First-principles data

PBEsol predicts that Fe2Ni3Pt (P4/mmm) (remark: another spin order may be lower) has a magnetic moment of 7.40 μB/formula unit.
mBEEF gives ScMnGe (I4/mmm) (remark: another spin order may be lower) a net moment per formula unit of 2.23 μB.
r²SCAN predicts that the niobium oxide Nb5O7 (P4/mmm, #123) has a net moment of 0.00 μB/formula unit.
r²SCAN predicts that ScMn6Ga4Sn2 intermetallic (P6/mmm, #191) has a total spin moment of 0.00 μB/formula unit.
LDA predicts that Cu4CoSi2S7 (C2) (remark: not the ground state) has a magnetic moment of 3.00 μB/formula unit.
r²SCAN gives Mn7Al2Bi6 intermetallic (C2/m, #12) a net magnetic moment per formula unit of 25.76 μB.
r²SCAN gives K8BaMg16Ga6F48 (Fm-3m) a magnetic moment of 0.00 μB/formula unit.
r2SCAN+rVV10 gives tetragonal TlSe (I4/mcm) a net magnetic moment of 0.00 μB per formula unit.